First-principles data

formula, symmetry, theory, result
trigonal Zn2SSe, "P3m1, No. 156", PET-OMAD-S (machine-learned potential), unit cell volume 249.1 Å³; number of formula units Z 3; volume per atom 20.76 Å³
rhombohedral ZnSb2Se, "R3m, No. 160", optB88-vdW, "unit cell volume (hexagonal axes, Z = 3) 355.0 Å³"
CuGaGe, F-43m, HISS, unit cell volume (Z = 4) 195.7 Å³; volume per atom 16.31 Å³
InGa3PSbAs2, Pmm2, vdW-DF3-opt1, unit cell volume 199.6 Å³; number of atoms in the cell 8
orthorhombic NiNa2O2, "Immm, No. 71", DFT-PBEsol, unit cell volume 121.8 Å³; number of formula units Z 2
rhombohedral Al3In2N3P2, "R3m, No. 160", MS0, unit cell volume (hexagonal axes) 481.4 Å³; number of formula units Z 3
monoclinic GaSc3N4, "C2/m, No. 12", DFT-PBE, unit cell volume 178.3 Å³; number of formula units Z 2
orthorhombic AgScBaTe3, "Cmcm, No. 63", DFT-PBEsol, unit cell volume (24 atoms) 702.2 Å³
monoclinic GaAlCa2O5, "Cm, No. 8", DFT (r2SCAN), unit cell volume (36 atoms) 423.7 Å³; volume per atom 11.77 Å³
tetragonal MnLi4Te4, "I-42m, No. 121", hybrid DFT (HSE06), unit cell volume (18 atoms) 509.5 Å³
monoclinic ZnAg6, "C2/m, No. 12", SG4, unit cell volume (14 atoms) 227.9 Å³; volume per atom 16.28 Å³
tetragonal AlAu3ReSi, "P4/nmm, No. 129", DFT (r2SCAN), unit cell volume (24 atoms) 371.8 Å³